Calculated properties

## Ba3NBi (Pm-3m)
revTPSS results
unit cell volume: 172.8 Å³
number of atoms in the cell: 5

## Zn5Ge (C2/m)
HSE03 results
volume of the conventional unit cell (12 atoms): 192.6 Å³
volume per atom: 16.05 Å³